Calculated properties

We ran PBEsol on In5AlAs4P2 (space group P1) and found that its unit cell volume (12 atoms) is 313.6 Å³ and its volume per atom is 26.14 Å³. We ran MACE-MPA-0+D3(BJ) (machine-learned potential) on LaPO4 (space group I41/amd) and found that its volume of the conventional unit cell (Z = 4) is 330.0 Å³ and its volume per atom is 13.75 Å³. We ran PET-OMat-S (machine-learned potential) on Ba2Zr2Hf3O12 (barium zirconium hafnium oxide) (space group R-3) and found that its unit cell volume (hexagonal axes, Z = 3) is 822.8 Å³. When CaMgSe2 (calcium magnesium selenide) (space group R-3m) is calculated with r2SCAN, the unit cell volume (hexagonal axes) is 278.6 Å³, the number of formula units Z is 3 and the volume per atom is 23.22 Å³. We ran r2SCAN on intermetallic V4Mo3Fe (space group P4/mmm) (remark: doubtful) and found that its unit-cell volume (Z = 1) is 111.8 Å³. We ran PBEsol on LiMg3W2Pd18 (space group I4mm) and found that its conventional cell volume is 704.5 Å³, its number of formula units Z is 2 and its volume per atom is 14.68 Å³. When Ga (space group C2/c) is calculated with r2SCAN, the volume of the unit cell (4 atoms) is 72.56 Å³ and the volume per atom is 18.14 Å³. When intermetallic HfZr3Ag8 (space group Immm) is calculated with HSE06, the cell volume V is 452.5 Å³ and the number of formula units Z is 2. When AgZn2InTe4 (silver zinc indium telluride) (space group I-4) is calculated with r2SCAN, the unit-cell volume is 498.4 Å³, the number of atoms in the cell is 16 and the volume per atom is 31.15 Å³. We ran r2SCAN on intermetallic Ca2La2Ru (space group P4/mmm) and found that its cell volume is 178.4 Å³ and its number of atoms in the cell is 5. We ran PBEsol on Ta4Pt4Si3Ge (space group Pm) and found that its unit cell volume is 181.5 Å³ and its number of atoms in the cell is 12. We ran r2SCAN on Cu2RuO5 (copper ruthenium oxide) (space group Cmmm) and found that its volume of the conventional unit cell (32 atoms) is 376.6 Å³. When WMoS4 (space group Pm) is calculated with MACE-MPA-0+D3(BJ) (machine-learned potential), the cell volume is 106.0 Å³ and the number of formula units Z is 1. We ran PBEsol on Fe2Pt2Ni7 (space group C2/m) and found that its cell volume V (22 atoms) is 252.8 Å³. When CdMgSSe (space group P3m1) is calculated with r²SCAN+rVV10, the unit cell volume is 101.7 Å³ and the number of formula units Z is 1. When Mn4N3 (manganese nitride) (space group I4/mmm) is calculated with r2SCAN, the cell volume (14 atoms) is 141.5 Å³. We ran r2SCAN on intermetallic Mg2CuZn3 (space group P6_3/mmc) and found that its unit-cell volume (Z = 2) is 184.9 Å³ and its volume per atom is 15.41 Å³. We ran PBEsol on Cs2CaI3Cl (space group Immm) and found that its unit cell volume (Z = 2) is 622.9 Å³. We ran PBE on ScAl3N4 (space group P-43m) and found that its volume of the conventional unit cell is 92.91 Å³ and its number of formula units Z is 1. We ran HSE06 on LiBa2AgSb2 (space group P-6m2) and found that its volume of the conventional unit cell is 190.6 Å³ and its number of formula units Z is 1. We ran PBEsol on Cu2Si (copper silicide) (space group P-62m) and found that its cell volume (9 atoms) is 107.5 Å³ and its volume per atom is 11.95 Å³. When Na2NiC4 (sodium nickel carbide) (space group C2/m) is calculated with HSE06, the cell volume is 199.4 Å³, the number of atoms in the cell is 14 and the volume per atom is 14.24 Å³. We ran PBE on Cs2Cd3Te4 (cesium cadmium telluride) (space group Ibam) and found that its cell volume is 1463 Å³ and its number of formula units Z is 4. We ran PBEsol on Nb3Ag2 (space group I4/mmm) and found that its conventional cell volume (10 atoms) is 172.0 Å³ and its volume per atom is 17.20 Å³. When CaF2·3H2O (space group P1) is calculated with r²SCAN+D3, the cell volume V is 111.0 Å³, the number of atoms in the cell is 12 and the volume per atom is 9.250 Å³. We ran LDA on Al2NP (space group R3m) and found that its unit cell volume (hexagonal axes, Z = 3) is 175.1 Å³. We ran PET-OMat-S (machine-learned potential) on MnNiTe2 (manganese nickel telluride) (space group R-3m) and found that its volume of the conventional unit cell (hexagonal axes, 12 atoms) is 250.0 Å³. When intermetallic CuAuAgSn2 (space group P3m1) is calculated with PET-OMat-S (machine-learned potential), the volume of the conventional unit cell is 105.2 Å³ and the number of atoms in the cell is 5. When Sr4Bi2O (strontium bismuth oxide) (space group I4mm) is calculated with PET-OMat-S+D3(BJ) (machine-learned potential), the unit cell volume is 435.5 Å³, the number of atoms in the cell is 14 and the volume per atom is 31.10 Å³. We ran PBE+D3(BJ) on Mg2TeSe (space group P-4m2) and found that its unit cell volume is 116.7 Å³ and its number of formula units Z is 1. When CoSF (space group P3m1) is calculated with optB86b-vdW, the volume of the unit cell is 40.38 Å³ and the number of atoms in the cell is 3. When Sr4AlSi3 (strontium aluminum silicide) (space group Pmm2) is calculated with r2SCAN, the conventional cell volume is 233.1 Å³ and the number of atoms in the cell is 8.